Mg<sub>3</sub>Sb<sub>2</sub> (magnesium antimonide) in P-3m1 by PBEsol+D3(BJ) → volume of the unit cell 122.5 Å³, number of atoms in the cell 5